AgSbO₃ (silver metaantimonate) (C2/m), 300 K by r²SCAN → 50% quantile of the κL-weighted phonon frequency distribution 48 1/cm, 90% quantile of the κL-weighted phonon frequency distribution 304 1/cm
Li₄As₂O₇ (lithium diarsenate) (P1̄), 300 K by r²SCAN → 50% quantile of the κL-weighted phonon frequency distribution 54 1/cm, 90% quantile of the κL-weighted phonon frequency distribution 195 1/cm